Computed values

Compound, Space group, Functional, Total magnetic moment per formula unit [μB]
LaY2Co4Ga2, C2/m, WC, 2.71